- monoclinic Gd2O5Ru in C2/c: r2SCAN meta-GGA enthalpy of formation -2.73 eV/atom
- hexagonal Ag3GeSi2Y3 in P-62m: MACE-MPA-0 (machine-learned potential) Voigt–Reuss–Hill shear modulus 53.86 GPa, Young's modulus E in the Hill approximation 133.8 GPa, elastic modulus C11 146.6 GPa, elastic modulus C12 42.24 GPa, elastic modulus C13 63.26 GPa, elastic modulus C33 151.4 GPa
- Fe4CoB3 in I4/mcm, double counting: fixed, bands: r2scan, kelvin: 600: r²SCAN+DMFT at 600 K with a fixed double counting DMFT magnetic-ion character of the band-edge states (lesser of the two edge values, 0 if there is no gap or a broad band defines it) 0.00 %
- orthorhombic AgInSe4Sn in Imma: r²SCAN + spin-orbit coupling hole-band spin splitting 0.00 meV, VB spin-splitting coefficient α 0.00 eV Å, conduction-band spin splitting Δc 0.00 meV, spin-splitting coefficient α for conduction electrons 0.00 eV Å